Simulation summary

formula  space group  theory  unit cell volume (6 atoms) [Å³]
Pt₅Zn  P4/mmm, no. 123  HSE06  89.10